Simulation summary

Crystal	Space group	Theory	Result
PbVO2(SeO3)F	Pbca	SCAN	formation energy from the elements -1.9 eV atom⁻¹
Zn₃TeSe₂	#156	r2SCAN+rVV10	theoretical E_gap 1.0 eV